Computed values

Compound & Symmetry & Case & Theory & Néel temperature by linear response [K] \\
\hline
Fe3CrO6 & Pc & transition: Néel & r2SCAN+U linear response, Monte Carlo & 644 \\